Calculated properties

formula; space group; system; method; Ni RMS thermal displacement per Cartesian direction at 298 K from PBEsol [Å]
intermetallic WNiIr2; Cmcm, no. 63; element: Ni; PBEsol, harmonic; 0.062